First-principles data

crystal & symmetry & functional & unit cell volume (7 atoms) [Å³] \\
\hline
HfMoO5 & Pm & SevenNet-l3i5 (machine-learned potential) & 100.0 \\